Simulation summary

According to PET-OMAD-S (machine-learned potential), tetragonal Sc2LiGa2 (P4/mbm) has a volume of the conventional unit cell of 187.4 Å³, a number of atoms in the cell of 10 and a volume per atom of 18.74 Å³.
According to r2SCAN meta-GGA, NaOs3O9 (P-3m1) has a volume of the conventional unit cell of 159.8 Å³, a number of formula units Z of 1 and a volume per atom of 12.29 Å³.
According to SevenNet-l3i5 (machine-learned potential), tetragonal Ti2Co (I4/mmm) has a volume of the conventional unit cell of 87.00 Å³, a number of formula units Z of 2 and a volume per atom of 14.50 Å³.
At the HSEsol level, monoclinic gallium sesquitelluride (Ga2Te3) (Cc) shows a volume of the conventional unit cell (20 atoms) of 613.2 Å³.
At the PET-OMat-S (machine-learned potential) level, wurtzite ZnSe (P63mc) shows a volume of the conventional unit cell of 94.59 Å³ and a number of atoms in the cell of 4.
At the DFT (PBEsol) level, trigonal SrMgAu2In2 (P-3m1) shows a volume of the conventional unit cell (Z = 1) of 141.6 Å³ and a volume per atom of 23.60 Å³.
According to DFT (PBEsol), PdCuIn2 (P-3m1) has a volume of the conventional unit cell of 76.54 Å³ and a number of formula units Z of 1.
At the r²SCAN+rVV10 level, tetragonal CaHgCl4 (I41/a) shows a volume of the conventional unit cell of 602.6 Å³, a number of atoms in the cell of 24 and a volume per atom of 25.11 Å³.
According to r2SCAN meta-GGA, rhombohedral Ti3Mo3Co7 (R3m) has a volume of the conventional unit cell (hexagonal axes) of 487.5 Å³ and a number of atoms in the cell of 39.
At the r2SCAN meta-GGA level, hexagonal Ti4AuPN2 (P-6m2) shows a volume of the conventional unit cell (Z = 1) of 101.9 Å³ and a volume per atom of 12.74 Å³.
According to DFT (PBEsol), orthorhombic Mn7Co (Cmmm) has a volume of the conventional unit cell (Z = 2) of 173.1 Å³.
According to HSE06 hybrid DFT, trigonal LaBeGeH (P3m1) has a volume of the conventional unit cell (4 atoms) of 63.00 Å³.
At the r²SCAN+rVV10 level, HgSc2S4 (Fd-3m) shows a volume of the conventional unit cell of 1243 Å³ and a number of atoms in the cell of 56.
At the r2SCAN meta-GGA level, monoclinic Sr2YScS4 (P2/m) shows a volume of the conventional unit cell (8 atoms) of 182.7 Å³.
According to r2SCAN meta-GGA, skutterudite SrRu4Sb12 has a volume of the conventional unit cell (Z = 2) of 818.7 Å³.
According to DFT-LDA, orthorhombic TaMoAuPt (Pmmm) has a volume of the conventional unit cell of 62.38 Å³ and a number of formula units Z of 1.
According to r2SCAN meta-GGA, Nd3SbTe2 (Immm) has a volume of the conventional unit cell (Z = 2) of 389.2 Å³.
At the r²SCAN+rVV10 level, trigonal NaAgMnTe2 (P3m1) shows a volume of the conventional unit cell (5 atoms) of 134.6 Å³.
According to r²SCAN+rVV10, monoclinic AgMgCl4 (P21/c) has a volume of the conventional unit cell (12 atoms) of 273.1 Å³.
At the r2SCAN meta-GGA level, orthorhombic CuSn4 (Ccce) shows a volume of the conventional unit cell of 479.4 Å³ and a number of formula units Z of 4.
At the DFT (PBEsol) level, monoclinic Sr2InBiO2Te3 (Cm) shows a volume of the conventional unit cell of 484.7 Å³, a number of atoms in the cell of 18 and a volume per atom of 26.93 Å³.
At the r²SCAN+SOC level, rhombohedral RbLi2AsBr6 (R-3) shows a volume of the conventional unit cell (hexagonal axes, Z = 3) of 978.7 Å³.
At the DFT (PBEsol) level, full-Heusler TiNi2In shows a volume of the conventional unit cell (Z = 4) of 219.2 Å³.
According to PET-OMAD-S (machine-learned potential), trigonal Pb2CdSe3 (P-3m1) has a volume of the conventional unit cell of 157.4 Å³, a number of atoms in the cell of 6 and a volume per atom of 26.24 Å³.